K2Li(SCN)3 (Pna21) by r2SCAN -> bulk modulus K 17 GPa
Cl3 Hg1 Tl1 (Pnma, #62) by r2SCAN -> enthalpy of formation -1.0 eV/atom
Ba3 Mo8 O24 Sr5 (P222, #16) by r2SCAN+U -> CBM effective mass 1.30 m0
Hf1 Pt6 Sc5 (Immm, #71) by r2SCAN -> wavelength of the reflectance dip 450 nm, reflectivity at the dip wavelength 13 %
okayamalite (Ca2SiB2O7), Vac(Si), Δμ at the growth limit of lowest defect ΔHf by r2SCAN with HSE06 band edges (remark: further charges may be stable) -> ΔEf(q = -4) with the Fermi energy at the VBM 18.78 eV
Mg1 Rh2 Zn2 (C2/m, #12) by r2SCAN -> zz component of the Zn electric-field-gradient tensor in its principal axis system -1.82 ×10²¹ V/m², EFG asymmetry (Zn) 0.83, Zn NQCC (absolute value) 5.38 MHz, frequency of the uppermost Zn NQR line 1.46 MHz
B1 S1 Ta1 (P-3m1, #164) by r2SCAN+rVV10 -> mean imaginary dielectric constant ε₂ due to interband transitions at wavelengths of 800 to 2500 nm 20
Bi2Sb2SSeTe4 (Cm), +2% uniaxial strain along [001], other dimensions held by rVV10 -> frequency of the lowest Γ-point optical mode (negative values denote imaginary frequencies) 33.36 1/cm